Calculated properties

Task: estimate the DFT (LDA) result for anti-CdI2-type Ti2O.
Answer: density of states within about 0.4 eV of the Fermi level 0.440 states/eV per atom